Simulation summary

Formula; Symmetry; System; Functional; Remark; V/N [Å³ per atom]
Li7O2; Pmmn; -; r²SCAN; -; 12.9
Zr3CoNi2Al3; P-62m; -; r²SCAN; -; 15.8
Sn4SeS3; Cm; -; r²SCAN; -; 31.5
FrVOCl4; C2; -; r²SCAN+U+rVV10; -; 27.3
MgCd2Hg2Se5; I-4m2; ε_[110] = -1.2%, uniaxial; vdW-DF; -; 31.6
RbBrF2; P63/mmc; -2% biaxial strain in the (0001) plane; HSE; -; 27.4
In3AlAs4; Cm; P1 atomic arrangement with 46% mixed pairs; GGA-PBEsol; -; 26.8
CrO; P42/mmc; -; CHGNet 0.3.0 (machine-learned potential); not the ground state; 12.7
SnGeSe4; P-42c; -; HISS; -; 29.0
CsRbIn2Br4; C2; C2 order with 100% unlike pairs; GGA-PBEsol; -; 39.0
VFeCo4Ga2; R-3m; -; r²SCAN; -; 11.7
Y2CuO4; I4/mmm; -; MACE-MPA-0 (machine-learned potential); -; 12.7
C10H6I6N2O2; P-1; -; rVV10; -; 17.9
Nd2Cu2O5; Pbam; -; r²SCAN; -; 11.9
PaP2O7; P2_12_12_1; -; r²SCAN; -; 17.1
KLiPdCl6; P312; -0.8% biaxial strain in the (11-20) plane; r²SCAN; -; 26.5